Simulation summary

We ran WC on copper metasilicate (CuSiO₃) (space group R3̄) and found that its net spin moment is 0.20 μB/atom.
When Ca₂InOsO₆ (space group P2₁/c) is calculated with DFT-r2SCAN, the net spin moment is 0.00 μB/atom.
We ran DFT-HSE06 on orthorhombic lanthanum tantalate and found that its net spin moment is 0.00 μB/atom.
We ran DFT-r2SCAN on Sc₃Si (space group Cmcm) and found that its net spin moment is 0.00 μB/atom.
We ran DFT-PBEsol on La3Ni2Ge2 (space group Pbcm) and found that its net spin moment is 0.00 μB/atom.
When CoGa2 (space group I4/mcm) is calculated with r2SCAN+rVV10 (remark: the magnetic order is undecided), the net spin moment is 0.36 μB/atom.
We ran r2SCAN+rVV10 on C₈H₂₀Cu₃N₂O₁₄P₄ (space group P1̄) and found that its net spin moment is 0.02 μB/atom.
We ran r2SCAN+U on CsUCl₄ (space group C2/c) and found that its net spin moment is 0.50 μB/atom.
When magnesium molybdate (MgMoO₄) (space group P1̄) is calculated with DFT-HSE06, the net spin moment is 0.00 μB/atom.
We ran DFT-r2SCAN on Hf₄CoGe (space group I422) and found that its net spin moment is 0.00 μB/atom.
When Sr₃FeTc₂O₉ (space group P3̄m1) is calculated with r2SCAN+U, the net spin moment is 0.00 μB/atom.
When CrCu₄ (space group I4/m) is calculated with EV93, the net spin moment is 0.68 μB/atom.
We ran DFT-PBEsol on Fe₃Co₂Ni₇ (space group C2) (+2% equibiaxial strain in (001), other strain components zero) and found that its net spin moment is 1.33 μB/atom.
We ran DFT-PBEsol on CeCoAl4 (space group Pmma) and found that its net spin moment is 0.15 μB/atom.
When Li₄PuO₅ (space group I4/m) is calculated with r2SCAN+U, the net spin moment is 0.00 μB/atom.
We ran r2SCAN+U on Rb₂NpSi₃O₉ (space group P6₃/m) and found that its net spin moment is 0.00 μB/atom.